1. Pd2Pt5Cd in I4/mmm, No. 139: DFT-PBEsol unit cell volume (Z = 2) 243.9 Å³